Computed values

Calculations on Sr2Fe2O5 (No. 55) with r2SCAN meta-GGA yield a Néel transition temperature of 782 K, a MFA critical temperature Tc of 1160 K, a Curie-Weiss temperature θCW of -1150 K, a bandwidth of the spin-wave dispersion of 132 meV, a fastest spin-wave speed of 48 km s⁻¹ and a lowest spin-wave speed c_min of 39 km s⁻¹. In the lab, Sr2Fe2O5 (brownmillerite, Ima2) shows a Néel temperature of 700 K (approximate).